Al3GaO6 in Cm; MACE-MPA-0 (machine-learned potential); cell volume (20 atoms): 200.5 Å³